{"formula": "tetragonal LaTaNbRu2", "sg": "#119", "case": "99Ru Mössbauer resonance", "xc": "r2SCAN", "isomer shift at Ru nuclei with respect to a metallic Ru absorber [mm/s]": 0.40, "Ru quadrupole coupling constant [mm/s]": -0.75, "principal EFG component Vzz at the Ru site [×10²¹ V/m²]": -9.71, "EFG asymmetry parameter η at the Ru site": 0.09}
{"formula": "Rh3NiGa2", "sg": "P-3m1", "xc": "MACE-MPA-0 (machine-learned potential)", "V/N [Å³ per atom]": 14}
{"formula": "Sr2PdIn6", "sg": "P-3m1", "xc": "r2SCAN", "formation energy per atom [eV atom⁻¹]": -0.5}
{"formula": "tetragonal ScRh2In", "sg": "#123", "xc": "r2SCAN", "principal EFG component Vzz at the Sc site [×10²¹ V/m²]": -0.32, "EFG asymmetry parameter η at the Sc site": 0.00, "Sc NQCC (absolute value) [MHz]": 1.70, "highest NQR transition frequency for Sc [MHz]": 0.364, "principal EFG component Vzz at the Rh site [×10²¹ V/m²]": -5.66, "EFG asymmetry parameter η at the Rh site": 0.10}